DFT results

r2SCAN+rVV10 with HSE06 band edges gives N on S's site in SrS3 (space group Aea2) (site 8b at 0.14 0.17 0.64) (remark: further charges may be stable) an emission FWHM at 300 K for electron capture in charge state 0 of 0.40 eV.
r2SCAN with HSE06 band edges gives Ce on Li's site in Li3BO3 (space group P21/c) (site 4e at 0.01 0.23 0.48) (remark: further charges may be stable) an emission linewidth at 300 K for hole capture by the +1 charge state of 0.86 eV.